DFT results

[r2SCAN meta-GGA] orthorhombic Ca2InIr2 in #71: cell volume V (10 atoms) = 219.9 Å³, volume per atom = 21.99 Å³
[DFT (PBEsol)] ScIn2AlO6 in C2/m: cell volume V = 220.6 Å³, number of formula units Z = 2
[r2SCAN meta-GGA] tetragonal Au5Sc3 in #123: unit cell volume (8 atoms) = 149.2 Å³
[MS0] monoclinic Al4IrRh in #12: volume of the conventional unit cell = 167.3 Å³, number of atoms in the cell = 12
[r2SCAN+rVV10] Ti3Cu in Pm-3m: cell volume V = 61.64 Å³, number of atoms in the cell = 4, volume per atom = 15.41 Å³
[r2SCAN+D3(BJ)] orthorhombic AgAlSr2 in #38: volume of the conventional unit cell (Z = 2) = 257.8 Å³
[r2SCAN meta-GGA] Fe2MnCo5Al4 in I4/mmm: unit cell volume (Z = 2) = 285.4 Å³
[r2SCAN meta-GGA] BaCuInS3 in Cmcm: volume of the conventional unit cell = 533.3 Å³, number of formula units Z = 4, volume per atom = 22.22 Å³